DFT results

r2SCAN with HSE06 band edges run on ZnO [P63mc, no. 186], indium substituting for zinc, 2b site at fractional coordinates 1/3, 2/3, 0.17, optimal growth conditions for forming this defect (remark: further charges may be stable) finished: formation energy in the +1 charge state with the Fermi level at the valence band maximum = -1.85 eV
r2SCAN with HSE06 band edges run on YScO3 [Ibca, no. 73], zirconium substituting for yttrium, site 8e, (x, y, z) = (0, 0.25, 0.04), μ limit with the lowest defect E_form finished: formation energy in the +1 charge state with the Fermi level at the valence band maximum = -4.43 eV, formation energy in the -1 charge state with the Fermi level at the valence band maximum = 5.53 eV, formation energy in the -2 charge state with the Fermi level at the valence band maximum = 10.88 eV, formation energy in the -3 charge state with the Fermi level at the valence band maximum = 16.35 eV
r2SCAN with HSE06 band edges run on GeSiS4 [I-4, no. 82], missing germanium atom, in the growth environment that most promotes this defect (remark: further charges may be stable) finished: formation energy in the +2 charge state with the Fermi level at the valence band maximum = 0.22 eV, formation energy in the +1 charge state with the Fermi level at the valence band maximum = 1.30 eV, formation energy in the 0 charge state with the Fermi level at the valence band maximum = 2.29 eV, formation energy in the -1 charge state with the Fermi level at the valence band maximum = 4.82 eV, formation energy in the -2 charge state with the Fermi level at the valence band maximum = 7.31 eV, formation energy in the -4 charge state with the Fermi level at the valence band maximum = 14.49 eV
r2SCAN with HSE06 band edges run on BiSnSbO6 [P-31c, no. 163], dysprosium substituting for bismuth, in the growth environment that most promotes this defect finished: formation energy in the 0 charge state with the Fermi level at the valence band maximum = 0.17 eV
r2SCAN with HSE06 band edges run on YF3 [P63/m, no. 176], copper interstitial, in the growth environment that most promotes this defect (remark: further charges may be stable) finished: formation energy in the +3 charge state with the Fermi level at the valence band maximum = -8.59 eV, formation energy in the +2 charge state with the Fermi level at the valence band maximum = -7.55 eV, formation energy in the +1 charge state with the Fermi level at the valence band maximum = -3.69 eV, formation energy in the 0 charge state with the Fermi level at the valence band maximum = 4.50 eV, formation energy in the -1 charge state with the Fermi level at the valence band maximum = 13.03 eV
r2SCAN+rVV10 with HSE06 band edges run on GaTeCl [Pnnm, no. 58], missing chlorine atom, in the growth environment that most promotes this defect finished: formation energy in the +1 charge state with the Fermi level at the valence band maximum = -0.19 eV, formation energy in the 0 charge state with the Fermi level at the valence band maximum = 1.21 eV, formation energy in the -1 charge state with the Fermi level at the valence band maximum = 2.82 eV
r2SCAN with HSE06 band edges run on low carnegieite (NaAlSiO4), missing sodium atom, at (0.02, 0.05, 0) on Wyckoff site 4a, growth optimized to form this defect (remark: further charges may be stable) finished: formation energy in the 0 charge state with the Fermi level at the valence band maximum = 1.96 eV, formation energy in the -1 charge state with the Fermi level at the valence band maximum = 3.90 eV
r2SCAN with HSE06 band edges run on YZn3N3 [P63/mmc, no. 194], aluminum substituting for zinc, Wyckoff position 2c (1/3, 2/3, 0.25), in equilibrium with the host's decomposition products finished: formation energy in the +1 charge state with the Fermi level at the valence band maximum = -0.53 eV, formation energy in the 0 charge state with the Fermi level at the valence band maximum = 1.30 eV